First-principles data

ordered SrSe0.5Te0.5 (R3m) by PBEsol -> min. optical phonon freq. at Γ (imag. as negative) 87.14 cm-1